Calculated properties

According to MS-B86bl, Ag1 Ga1 Sc1 (space group Imm2) has a unit cell volume of 223.5 Å³ and a number of formula units Z of 4. According to PBE, Bi2 Ge1 S2 Te2 (space group Imm2) has a cell volume V (Z = 2) of 476.6 Å³ and a volume per atom of 34.04 Å³. At the LDA level, W2TaMo3 (space group P2/m) shows a volume of the conventional unit cell (6 atoms) of 92.66 Å³. According to LDA, YScZn6 (space group P4/mmm) has a cell volume of 120.2 Å³, a number of formula units Z of 1 and a volume per atom of 15.03 Å³. According to r²SCAN, Co5 Fe2 Ir1 (space group I4/mmm) has a cell volume of 189.6 Å³ and a number of atoms in the cell of 16. At the PBEsol level, Cs2TlAgBr6 (space group Fm-3m) shows a unit cell volume of 1333 Å³ and a number of formula units Z of 4. At the r²SCAN level, In4 O9 Sc2 (space group P-3c1) shows a unit cell volume (30 atoms) of 372.3 Å³. At the revPBE level, Li1 Mn1 O4 P1 (space group P-42c) shows a volume of the unit cell (Z = 2) of 187.0 Å³. According to MACE-MPA-0 (machine-learned potential), Bi (space group P4/nmm) has a volume of the conventional unit cell of 69.58 Å³ and a number of atoms in the cell of 2. At the r²SCAN+rVV10 level, Bi1 O6 Ti2 (space group C2/c) shows a unit-cell volume of 841.0 Å³ and a number of formula units Z of 8. According to r²SCAN+rVV10, hexagonal Bi2Ge2Te5 has a unit cell volume of 279.4 Å³, a number of atoms in the cell of 9 and a volume per atom of 31.05 Å³. At the PET-MAD-S 1.6 (machine-learned potential) level, Ag2 Cd1 Cu2 In1 Sc2 (space group P-4m2) shows a cell volume V of 141.3 Å³, a number of formula units Z of 1 and a volume per atom of 17.66 Å³.